compound & space group & theory & result \\
\hline
PbHfO$_3$ & R-3 & PBEsol & unit cell volume (hexagonal axes) 494.0 Å³; number of atoms in the cell 30 \\
Sc$_{16}$MgIrGa$_6$Al$_8$ & Fm-3m & PBEsol & unit cell volume (Z = 4) 2367 Å³; volume per atom 18.49 Å³ \\
V$_6$IrSi & Pm-3 & r2SCAN & unit cell volume (Z = 1) 105.1 Å³ \\
Mg$_6$RhSb$_2$ & P-62m & r2SCAN & unit cell volume (Z = 1) 195.2 Å³; volume per atom 21.69 Å³ \\